Simulation summary

Crystal, Space group, System, Method, Result
CoSnNb2O8, Pmna, -, "a learned potential, harmonic, at constant volume, without any electrons' part, on a structure that the potential relaxed and DFT didn't", harmonic heat capacity at 298 K by a learned potential 223 J/(mol K)
CaYRh₂Zn, "Imm2, orthorhombic", -, r2SCAN, energy above hull 0.0 meV/atom; cohesive energy 4.37 eV/atom; states at Fermi level 0.44 per eV per atom; unenhanced Sommerfeld coefficient 5.15 mJ/(mol K²); density 6.71 g/cm³
WNi₃, "Pmmn, orthorhombic", -, r2SCAN, energy above hull 0.0 meV/atom; cohesive energy 5.55 eV/atom; states at Fermi level 0.63 per eV per atom; unenhanced Sommerfeld coefficient 5.96 mJ/(mol K²); density 12.91 g/cm³; formation energy with spin-orbit coupling -0.062 eV/atom
Mg6Pd16Si7, Fm-3m, -, r2SCAN, energy above hull 0.0 meV/atom; cohesive energy 4.45 eV/atom; states at Fermi level 0.43 per eV per atom; unenhanced Sommerfeld coefficient 29.6 mJ/(mol K²); density 7.79 g/cm³
ordered Ga₀.₅Al₀.₅Sb, "P3m1, trigonal", -, PET-OMAD-S (machine-learned potential), entropy at 298.15 K 73.40 J/(mol K)
Ba₂PtRhO₆, "C2/m, monoclinic", -, r2SCAN, energy above hull 49 meV/atom; cohesive energy 4.98 eV/atom; states at Fermi level 0.34 per eV per atom; unenhanced Sommerfeld coefficient 8.0 mJ/(mol K²); density 7.97 g/cm³; formation energy with spin-orbit coupling -1.765 eV/atom
La5Ru3Al2, I213, -, r2SCAN, specific heat at 300 K 0.237 J/(g K); electrons part of heat capacity 4 J/(mol K)
PtCuSb₂, "P-3m1, trigonal", -, PBEsol, entropy at 298.15 K 167.84 J/(mol K)
Ca2Au6Ge, Fm-3m, -, r2SCAN, energy above hull 89 meV/atom; cohesive energy 3.66 eV/atom; states at Fermi level 0.36 per eV per atom; unenhanced Sommerfeld coefficient 7.56 mJ/(mol K²); density 11.68 g/cm³; formation energy with spin-orbit coupling -0.477 eV/atom
PtNiO₂, -, "slab cut parallel to the (11-20) plane, thickness ≈ 7 Å, indices referred to the ordered cell, Hg substituted for the outermost Ni", PBEsol+DMFT, electronic heat capacity coefficient γ 7.800 mJ/(mol K²)
Co₂Cu₅(100), "C2/m, monoclinic", 4.1 Å thin film, PBEsol+DMFT, electronic heat capacity coefficient γ 140.98 mJ/(mol K²)
Mg30NiVO32, P4/mmm, -, r²SCAN+U, vibrational entropy (50 K) 6 J/(mol K); vibrational entropy (100 K) 90 J/(mol K); vibrational entropy (200 K) 467 J/(mol K); vibrational entropy (298 K) 870 J/(mol K); vibrational entropy (600 K) 1818 J/(mol K); vibrational entropy (1000 K) 2592 J/(mol K)